Simulation summary

[GGA-PBE] Al4 Ba1 Ge2 Si2 Zr1 (P2/m, #10): unit cell volume = 215.4 Å³, number of formula units Z = 1
[PET-OMat-S (machine-learned potential)] Al3 Mn1 (Pm-3m, #221): conventional cell volume = 57.88 Å³, number of atoms in the cell = 4
[r²SCAN] Ba1 Cu2 Si1 (Pmmn, #59): cell volume V = 168.9 Å³, number of formula units Z = 2
[r²SCAN] Mg1 Pd1 Sn1 (F-43m, #216): unit cell volume (Z = 4) = 250.2 Å³, volume per atom = 20.85 Å³
[r²SCAN] Ga1 In1 N2 (Pmc21, #26): unit cell volume = 106.7 Å³, number of formula units Z = 2, volume per atom = 13.34 Å³
[r²SCAN] Al2 Co1 Fe1 Ir2 V2 (P-4m2, #115): cell volume V = 104.1 Å³, number of formula units Z = 1, volume per atom = 13.01 Å³
[r²SCAN] Au1 Mg1 Se4 Zn2 (I-42m, #121): conventional cell volume (16 atoms) = 387.8 Å³
[GGA-PBE] ZrMn6P4 (P-6m2): volume of the unit cell = 134.3 Å³, number of atoms in the cell = 11
[PBE+D3(BJ)] TaMoS2Se2 (P-6m2): unit cell volume = 115.6 Å³, number of formula units Z = 1
[MACE-MPA-0 (machine-learned potential)] NaTl-type LiGa: unit cell volume = 242.8 Å³, number of formula units Z = 8, volume per atom = 15.18 Å³
[r2SCAN+U] Bi3 Co2 Nb1 O9 (P21/c, #14): unit cell volume = 765.0 Å³, number of formula units Z = 4, volume per atom = 12.75 Å³
[r2SCAN+rVV10] In4 Se2 Te1 (Pnnm, #58): volume of the unit cell (Z = 4) = 822.1 Å³